Computed values

Within PBEsol, at the ground state's structure, Sr2Ca(BO3)2 (C2/m) is found to have an estimated depth of Ce³⁺'s 5d level below the conduction band of 0.76 eV.
Gd₃B₂O₆F₃ (C2/c, no. 15) was studied in r²SCAN+U, at the ground state's structure, where its estimated depth of Ce³⁺'s 5d level below the conduction band equals 0.73 eV.